Calculated properties

Zr$_7$Se$_{12}$S$_2$ (P$\bar{3}$)
functional: r²SCAN+rVV10, with faces that a learned potential relaxed and DFT didn't
nanoparticle formation energy ΔE$_f$ at a size of 5 nm, using slab models relaxed only with a machine-learned interatomic potential: -1.449 eV atom⁻¹